Simulation summary

| Compound | Space group | Case | Theory | Energy change on substituting a proton for a hole [eV] |
|---|---|---|---|---|
| calcium tantalum oxide (Ca<sub>3</sub>Ta<sub>2</sub>O<sub>8</sub>) | I4<sub>1</sub>/a, No. 88 | hydrogen interstitial (H<sub>i</sub>) | derived from the study of a defect (r²SCAN, against HSE06's band edges), and from the study of self-trapping (r²SCAN, with the carrier's self-interaction removed) | -1.38 |